DFT results

When HfMgF$_{6}$ (space group R$\bar{3}$, No. 148) is calculated with HSE, the unit cell volume (hexagonal axes) is 380.7 Å³, the number of atoms in the cell is 24 and the volume per atom is 15.86 Å³.

When Ti$_{6}$Sc$_{2}$C$_{7}$ (space group C2/m, No. 12) is calculated with r²SCAN, the cell volume (Z = 2) is 343.8 Å³ and the volume per atom is 11.46 Å³.